Calculated properties

Li2CrCl4 in C2/m was studied in r2SCAN+U, where its C_V,m at 50 K equals 46.2 J/(mol K), its C_V,m at 100 K equals 104.3 J/(mol K), its C_V,m at 200 K equals 149.1 J/(mol K), its C_V,m at 298 K equals 162.4 J/(mol K), its C_V,m at 600 K equals 171.5 J/(mol K) and its C_V,m at 1000 K equals 173.6 J/(mol K). Within DFT-r2SCAN, Ba4Au3 in C2/m is found to have an energy above the convex hull of 23 meV/atom, an atomization energy per atom of 3.30 eV/atom, a total DOS at the Fermi energy of 0.66 per eV per atom, a bare electronic specific heat coefficient γ of 10.85 mJ/(mol K²), a crystallographic density D_x of 6.38 g/cm3 and a formation energy E_f calculated with spin–orbit coupling (SOC) of -0.660 eV/atom. Within r2SCAN+rVV10, InS in C2/m is found to have a C_V,m at 50 K of 16.4 J/(mol K), a C_V,m at 100 K of 30.2 J/(mol K), a C_V,m at 200 K of 42.6 J/(mol K), a C_V,m at 298 K of 46.4 J/(mol K), a C_V,m at 600 K of 49.0 J/(mol K) and a C_V,m at 1000 K of 49.6 J/(mol K). When InS (Pnnm) is measured, the heat capacity is 11.502 cal/(mol K) (298 K). Zr4Ni4LiAg in P4/m was studied in PBEsol+DMFT, where its electronic specific-heat coefficient γ equals 19.47 mJ/(mol K²).